DFT results

## intermetallic LaScZnGa (space group F-43m)
r²SCAN results
N(E_F): 0.76 per eV per atom

## lanthanum rhodium iridium germanide La2Rh3IrGe4 (space group P-4m2)
r²SCAN results
N(E_F): 0.58 per eV per atom